First-principles data

[HSE06] Y2TeSe2 (Immm), native yttrium interstitial: (+2/+3) triple donor level above the valence band = 1.60 eV, (+2/+3) triple donor level below the conduction band = 0.54 eV